{"formula": "AsBa2BiCa2S", "sg": "I4mm, tetragonal", "xc": "MACE-MPA-0+D3(BJ) (machine-learned potential)", "lowest optical phonon at the zone centre (negative if imaginary) [cm⁻¹]": 37.17}
{"formula": "CsNaGe2Br6", "sg": "C2/c", "xc": "r2SCAN+rVV10", "mean Bader charge (Cs) [e]": 0.86, "mean Bader charge (Na) [e]": 0.89, "mean Bader charge (Ge) [e]": 0.91, "mean Bader charge (Br) [e]": -0.60}